Simulation summary

DFT (r2SCAN) predicts that SnIn₅Ba₅ in P6̄m2 has an interband ε_2 at 0.5 eV of 23, an interband ε_2 at 0.75 eV of 23, an interband ε_2 at 1 eV of 28, an interband ε_2 at 1.25 eV of 29, an interband ε_2 at 1.5 eV of 22 and an interband ε_2 at 2 eV of 19. PET-OMat-S (machine-learned potential) gives germanium carbide in P3m1 (at 10 GPa) a min. optical phonon freq. at Γ (imag. as negative) of 100.6 cm^-1. GFN1-xTB (tight binding) gives Ti₅MoN₆ in P4/mmm a min. optical phonon freq. at Γ (imag. as negative) of -159.2 cm^-1. DFT (r2SCAN) predicts that Mo₂TmNaO₈ in I4̄ has an in-plane electron effective mass m*_ab of 1.6 m_0 and an electron m* (∥ c) of 25 m_0.